Within r2SCAN meta-GGA, Zr2Pt9Sn (P4/mmm) is found to have a mean Bader charge (Zr) of 1.97 e, a mean Bader charge (Pt) of -0.57 e and a mean Bader charge (Sn) of 1.18 e.
triclinic C₁₀H₁₀F₂O₆ (P1̄, triclinic) was studied in r²SCAN+rVV10, where its mean Bader charge (C) equals 0.70 e, its mean Bader charge (H) equals 0.13 e, its mean Bader charge (O) equals -1.16 e and its mean Bader charge (F) equals -0.67 e.
tetragonal RuRh₄Ga₅ (P4/mmm, tetragonal) was studied in r2SCAN meta-GGA, where its mean Bader charge (Ru) equals -0.63 e, its mean Bader charge (Rh) equals -0.66 e and its mean Bader charge (Ga) equals 0.66 e.
monoclinic NaMgMnBr₅ (C2/c, monoclinic) was studied in r²SCAN+U+rVV10, where its mean Bader charge (Na) equals 0.90 e, its mean Bader charge (Mg) equals 1.72 e, its mean Bader charge (Mn) equals 1.31 e and its mean Bader charge (Br) equals -0.79 e.
Ba6PdAs2N (P21/c) was studied in r²SCAN+rVV10, where its mean Bader charge (Ba) equals 1.19 e, its mean Bader charge (Pd) equals -1.52 e, its mean Bader charge (As) equals -1.88 e and its mean Bader charge (N) equals -1.84 e.
Within r2SCAN meta-GGA, orthorhombic CuInHfSe₃ (Cmcm, orthorhombic) is found to have a mean Bader charge (Cu) of 0.32 e, a mean Bader charge (In) of 0.71 e, a mean Bader charge (Hf) of 2.06 e and a mean Bader charge (Se) of -1.03 e.
Within r2SCAN meta-GGA, triclinic PbPd₂Pa₂S₆ (P1̄, triclinic) is found to have a mean Bader charge (Pb) of 1.03 e, a mean Bader charge (Pd) of 0.09 e, a mean Bader charge (Pa) of 2.24 e and a mean Bader charge (S) of -0.95 e.
Within r2SCAN meta-GGA, monoclinic ScZr₅Au₆ (Cm, monoclinic) is found to have a mean Bader charge (Sc) of 1.67 e, a mean Bader charge (Zr) of 1.50 e and a mean Bader charge (Au) of -1.53 e.
La2Ni3Zn5 (P-4m2) was studied in r2SCAN meta-GGA, where its mean Bader charge (La) equals 1.44 e, its mean Bader charge (Ni) equals -0.57 e and its mean Bader charge (Zn) equals -0.23 e.
tetragonal CaCuN (P4/mmm, tetragonal) was studied in r2SCAN meta-GGA, where its mean Bader charge (Ca) equals 1.45 e, its mean Bader charge (Cu) equals 0.17 e and its mean Bader charge (N) equals -1.62 e.
monoclinic Cs₂Sr₂NpS₆ (C2/m, monoclinic) was studied in r²SCAN+rVV10, where its mean Bader charge (Cs) equals 0.82 e, its mean Bader charge (Sr) equals 1.52 e, its mean Bader charge (Np) equals 2.04 e and its mean Bader charge (S) equals -1.12 e.
triclinic C₁₅H₁₂CuIN₂O (P1̄, triclinic) was studied in r²SCAN+rVV10, where its mean Bader charge (N) equals -1.31 e, its mean Bader charge (H) equals 0.07 e, its mean Bader charge (Cu) equals 0.55 e, its mean Bader charge (C) equals 0.20 e, its mean Bader charge (O) equals -1.22 e and its mean Bader charge (I) equals -0.45 e.
tetragonal GaBi (P4/nmm, tetragonal) was studied in r²SCAN+rVV10, where its mean Bader charge (Ga) equals 0.13 e and its mean Bader charge (Bi) equals -0.13 e.
tetragonal zircon BiVO₄ was studied in r2SCAN meta-GGA, where its mean Bader charge (Bi) equals 2.16 e, its mean Bader charge (V) equals 2.25 e and its mean Bader charge (O) equals -1.10 e.
tetragonal V₂PdPt₉ (P4/mmm, tetragonal) was studied in r2SCAN meta-GGA, where its mean Bader charge (V) equals 1.43 e, its mean Bader charge (Pd) equals 0.11 e and its mean Bader charge (Pt) equals -0.33 e.
monoclinic Ir₅CuGa₆ (P2/m, monoclinic) was studied in r2SCAN meta-GGA, where its mean Bader charge (Ir) equals -0.94 e, its mean Bader charge (Cu) equals 0.07 e and its mean Bader charge (Ga) equals 0.77 e.
alpha-S (Fddd, orthorhombic) was studied in r²SCAN+rVV10, where its mean Bader charge (S) equals 0.00 e.
Within r2SCAN meta-GGA, Zr5Al11 (P4mm) is found to have a mean Bader charge (Zr) of 0.79 e and a mean Bader charge (Al) of -0.36 e.
Within r2SCAN meta-GGA, tetragonal RbAu₃Tl₄ (P4/mmm, tetragonal) is found to have a mean Bader charge (Rb) of 0.77 e, a mean Bader charge (Au) of -0.61 e and a mean Bader charge (Tl) of 0.26 e.
Within r2SCAN meta-GGA, monoclinic Mg₁₆Al₁₂F (Cm, monoclinic) is found to have a mean Bader charge (Mg) of 1.38 e, a mean Bader charge (Al) of -1.75 e and a mean Bader charge (F) of -1.11 e.
Within r2SCAN meta-GGA, Y2Au6Al (P-3m1) is found to have a mean Bader charge (Y) of 1.88 e, a mean Bader charge (Au) of -0.95 e and a mean Bader charge (Al) of 1.95 e.
Li2ZnSiSe4 (I-4) was studied in r2SCAN meta-GGA, where its mean Bader charge (Li) equals 0.88 e, its mean Bader charge (Zn) equals 0.83 e, its mean Bader charge (Si) equals 2.27 e and its mean Bader charge (Se) equals -1.22 e.
tetragonal Sc₂VIr₅B₂ (P4/mbm, tetragonal) was studied in r2SCAN meta-GGA, where its mean Bader charge (Sc) equals 1.69 e, its mean Bader charge (V) equals 1.27 e, its mean Bader charge (Ir) equals -0.96 e and its mean Bader charge (B) equals 0.07 e.
rhombohedral ZrPd₄Zn₃ (R3̄m, rhombohedral) was studied in r2SCAN meta-GGA, where its mean Bader charge (Zr) equals 1.76 e, its mean Bader charge (Pd) equals -0.71 e and its mean Bader charge (Zn) equals 0.36 e.